Simulation summary

Within PET-OMAD-S (machine-learned potential), triclinic InGaAlAs₃ [P1] is found to have a conventional cell volume (Z = 4) of 587.9 Å³. Within DFT-r2SCAN, HfTiInAl [P4mm] is found to have a cell volume (4 atoms) of 75.00 Å³. hexagonal BaMoSe₃ [P6₃/mmc] was studied in DFT-r2SCAN, where its cell volume equals 262.9 Å³ and its number of formula units Z equals 2. Gd3MoO7 [Pnma] was studied in r2SCAN+U, where its unit cell volume (Z = 4) equals 594.9 Å³. rhombohedral Au₅Sn [R32] was studied in OFR2, where its volume of the conventional unit cell (hexagonal axes) equals 324.3 Å³ and its number of formula units Z equals 3. tetragonal Au₅Pd [P4/mmm] was studied in r2SCAN+rVV10, where its unit cell volume (6 atoms) equals 100.7 Å³ and its volume per atom equals 16.78 Å³. rhombohedral NaGeCl₃ [R3c] was studied in DFT-r2SCAN, where its unit-cell volume (hexagonal axes) equals 895.2 Å³ and its number of formula units Z equals 6. Within DFT-r2SCAN, monoclinic CsSc₄Se₆ [C2/m] is found to have a unit cell volume of 1163 Å³ and a number of atoms in the cell of 44.